{"compound": "Na2TlNbS4", "space_group": "Fmm2", "method": "r²SCAN+rVV10", "energy separation ΔE to the next valence band [eV]": 0.24}
{"compound": "TaV2B", "space_group": "Cmcm", "method": "r²SCAN", "zz component of the Ta electric-field-gradient tensor in its principal axis system [×10²¹ V/m²]": 17.3, "electric field gradient asymmetry η at the tantalum nucleus": 0.21, "absolute value of eQV_zz/h at the tantalum nucleus [MHz]": 1328, "highest-frequency Ta NQR line [MHz]": 283, "zz component of the V electric-field-gradient tensor in its principal axis system [×10²¹ V/m²]": -2.54, "electric field gradient asymmetry η at the vanadium nucleus": 0.92}
{"compound": "ErMoO4F", "space_group": "P2_1/c", "system": "Mg_Er center", "method": "HSE", "remark": "further charges may be stable; 4f levels left out", "transition level ε(1-/0) measured from the VBM [eV]": 0.94, "transition level ε(1-/0) measured down from the CBM [eV]": 4.30}
{"compound": "Zn3P2(101) [P4_2/nmc]/AlGaN2(010) [Pmc2_1] [wurtzite (10-10)] junction", "method": "r²SCAN+rVV10", "work per unit area to separate the interface into two free surfaces [J m-2]": 1.31, "shortest interatomic distance across the interface [Å]": 2.01, "dipole-induced potential shift at the interface [eV]": 0.08}
{"compound": "NiPd2Sn4", "space_group": "Cm", "method": "GGA-PBEsol", "ΔE_f [eV atom⁻¹]": -0.43}
{"compound": "HfNb2P", "space_group": "Cmcm", "method": "r²SCAN", "remark": "metallic, and in good metals electrons carry most of the heat", "B/G ratio": 1.84, "speed of longitudinal sound waves [km s⁻¹]": 5.74, "v_t [km s⁻¹]": 3.22, "average speed of sound [km s⁻¹]": 3.59, "Debye temperature (Θ_D) [K]": 412, "κ_min [W/m-K]": 1.0}
{"compound": "Hf2IrCu", "space_group": "P2_1/m", "method": "r²SCAN", "ΔE_f [eV atom⁻¹]": -0.66}
{"compound": "Cu4SnP10", "space_group": "R3m", "method": "r²SCAN", "peak center of the strongest Raman line [cm⁻¹]": 101, "area % of the strongest Raman peak": 37, "Raman efficiency (strongest line) [×10⁻⁹ per cm per sr]": 31000, "spectrally integrated Raman efficiency (all bands) [×10⁻⁹ per cm per sr]": 83000, "average high-frequency dielectric constant ε_∞": 14.31}
{"compound": "Sr8MgGa2", "space_group": "C2/m", "method": "r²SCAN", "net magnetization [T]": 0.001, "spin polarization ratio at the Fermi level [%]": -84}
{"compound": "MgY2Ag", "space_group": "P4/mmm", "method": "DFT-LDA", "lowest optical-branch frequency at the BZ center (negative for an imaginary mode) [cm⁻¹]": 99.18}
{"compound": "Y2Pt6CuB", "space_group": "R-3m", "method": "r²SCAN", "nearest-neighbour bond length d(Pt–B) [Å]": 2.10, "nearest-neighbour bond length d(Pt–Cu) [Å]": 2.52, "nearest-neighbour bond length d(Y–Pt) [Å]": 3.00}
{"compound": "BaMgO2", "space_group": "P3_121", "method": "r²SCAN", "ρ [g/cm3]": 4.74, "E_compound − E_competing phases [meV per atom]": 55, "crystal binding energy relative to isolated atoms [eV atom⁻¹]": 5.17}
{"compound": "CaNi2(AsO4)2", "space_group": "R-3", "method": "HSE", "theoretical band gap E_g [eV]": 4.78}
{"compound": "NaCl-type NpBi", "method": "HSE", "theoretical band gap E_g [eV]": 0.00}
{"compound": "La4Bi2O9", "space_group": "P1", "method": "r²SCAN", "remark": "signs depend on the cell's orientation", "electronic contribution to the electro-optic coefficient r11 [pm/V]": -0.86, "electronic contribution to the electro-optic coefficient r22 [pm/V]": -0.76, "electronic contribution to the electro-optic coefficient r52 [pm/V]": 1.10, "electronic contribution to the electro-optic coefficient r41 [pm/V]": 1.10, "electronic contribution to the electro-optic coefficient r21 [pm/V]": -0.19, "electronic contribution to the electro-optic coefficient r61 [pm/V]": -0.38}
{"compound": "ThAl4C4", "space_group": "I4/m", "method": "r²SCAN", "mean Th Bader volume [Å^3]": 18.5, "mean Al Bader volume [Å^3]": 4.4, "mean C Bader volume [Å^3]": 19.1}
{"compound": "Ru7Rh2Pt5", "space_group": "P3m1", "system": "Fe_Rh center (next to 3 Pt, 6 Rh and 3 Ru), Fe doping level: 25%", "method": "r²SCAN", "cell length a [Å]": 2.723, "unit-cell parameter c [Å]": 30.91, "mean distance between the dopant and its 12 nearest neighbours [Å]": 2.668, "relative change in mean atomic volume [%]": -0.332}
{"compound": "La6RhO12", "space_group": "R-3", "method": "r²SCAN", "local magnetic moment on Rh [μ_B]": 1.31}
{"compound": "tuite (Ca3(PO4)2)", "system": "(10-11) face, terminated by a half-occupied layer of Ca over Ca and O, from the bulk band edges", "method": "HSE", "surface ionisation energy [eV]": 6.28}
{"compound": "NbTiSnS6", "space_group": "P3m1", "method": "HSE", "density of states N(E) averaged over approximately E_F ± 0.2 eV [states/eV per atom]": 0.205}
{"compound": "Ba2Co(AsO4)2", "space_group": "P-1", "method": "r²SCAN+U", "electron DOS mass m_de [mₑ]": 13, "electron effective density of states (Nc) at 300 K [cm⁻³]": 1.1e+21, "E(next same-spin CB) − E(lowest CB) [eV]": 0.21, "hole effective mass m_h* [mₑ]": 14, "DOS effective mass m*_DOS (holes) [mₑ]": 14, "effective density of states for holes at T = 300 K [cm⁻³]": 1.3e+21}
{"compound": "Y3Si4", "space_group": "Immm", "method": "r²SCAN", "G-modulus [GPa]": 65, "Young's modulus E [GPa]": 160}
{"compound": "LiNbO3-type ZnGeO3", "space_group": "R3c", "system": "at 4.5 GPa", "method": "GGA-PBEsol", "m_h* (harmonic average over directions) [mₑ]": 2.453}
{"compound": "Ra2ZnGe2O7", "space_group": "P-421m", "method": "r²SCAN", "theoretical band gap E_g [eV]": 3.47}
{"compound": "TmOI", "space_group": "P4/nmm", "system": "Eu on Tm's site", "method": "r²SCAN+rVV10 with HSE06 band edges", "remark": "4f levels left out", "transition level ε(1-/0) measured from the VBM [eV]": 1.95, "transition level ε(1-/0) measured down from the CBM [eV]": 2.32}
{"compound": "LiZnP(110) [F-43m]/BiScO3(010) [Cc] junction", "method": "r²SCAN+rVV10", "work per unit area to separate the interface into two free surfaces [J m-2]": 1.09, "shortest interatomic distance across the interface [Å]": 1.81}
{"compound": "K2WBr6", "space_group": "I4/m", "method": "r²SCAN+U+rVV10", "maximum phonon wavenumber [cm⁻¹]": 235, "zone-center wavenumber ν_LO of the highest longitudinal mode [cm⁻¹]": 233, "average phonon frequency ⟨ω⟩ [cm⁻¹]": 106, "Debye temperature from the first moment of the phonon density of states [K]": 203, "widest phononic band gap [cm⁻¹]": 37, "zero-point energy (ZPE) [meV per atom]": 19.7}
{"compound": "TlAsS2(001) [P2_1/c] grown on InN(11-20) [P6_3mc]", "method": "r²SCAN+rVV10 with HSE06 band edges", "valence band offset (TlAsS2 relative to InN) [eV]": 0.551, "conduction band offset (TlAsS2 relative to InN) [eV]": 2.02}
{"compound": "FeCo5", "space_group": "P-3m1", "method": "r²SCAN", "net spin moment [μ_B/atom]": 2.06}
{"compound": "Zr3Co3Zn", "space_group": "Cmcm", "method": "r²SCAN", "theoretical band gap E_g [eV]": 0.00}
{"compound": "Fr3KCl4", "space_group": "Cmmm", "method": "r²SCAN+rVV10", "hole eff. mass (a direction) [mₑ]": 1.1, "hole effective mass along c [mₑ]": 1.1, "m*_h,b [mₑ]": 7.9}
{"compound": "LiPd6Pt", "space_group": "Fm-3m", "method": "r²SCAN", "bare Drude plasma energy [eV]": 5.82, "lowest plasmon excitation energy [eV]": 7.52, "−Re(ε)/Im(ε) at a wavelength of 633 nm": 1.4, "solar absorptance at zero transmittance [%]": 22, "visible light transmittance of a 10 nm film [%]": 28, "absorptive part ε_2 of the interband dielectric function averaged from 800 to 2500 nm": 58}